Simulation summary

According to VASP (PBEsol with hybrid band edges), Si–35% Ge alloy with aluminum doping of 10^20.2 cm⁻³, grown at 600 °C under a hydrogen partial pressure of 10^−1 bar and post-annealed at 300 °C (remark: in holes, at the solubility limit) has a base-10 logarithm of the doping limit per cm³ of 18.70.
According to rev-vdW-DF2, AsI3 [R-3] (at 1 GPa) has a mh* (harmonic average over directions) of 0.791 m_e.
At the r²SCAN level, CsTiCl3 [P63/mmc] shows an enthalpy of formation of -2.08 eV per atom. When CsTiCl3 (P63/mmc) is measured, the formation enthalpy is -245.7 kcal/mol.
According to HSE, MgGa2Ge2O8 [P21/c] has an atomic volume of 12.8 A^3/atom.
According to r²SCAN, monoclinic ordered MgZnSi0.5Ge0.5S4 [C2/m, #12] has a density of 3.313 g/cc, a mean nearest-neighbor separation of 2.366 Å, a lattice parameter a of 12.54 Å, a b-axis lattice constant of 7.249 Å, a c-axis length of 7.227 Å and a conventional-cell β of 125.1 deg.
At the r²SCAN level, tetragonal ScIr3 [P4/mmm, #123] shows a shear modulus of elasticity of 139 GPa and an elastic modulus of 354 GPa.
At the PBEsol+DMFT at 600 K with no U on the anions, paramagnetic level, orthorhombic vanadyl dibromide [Imm2, #44] (double counting: following, kelvin: 600) shows a DMFT bandgap Eg in the PM phase of 0.7 eV, a largest long-time local moment (z component, paramagnetic DMFT) of 1.1 μ_B and a largest single-axis instantaneous local moment from dynamical mean-field theory of 1.76 μ_B.
According to PET-OMAD-S (machine-learned potential), trigonal YScN2 [P3m1, #156] has an atomic volume of 15.1 A^3/atom.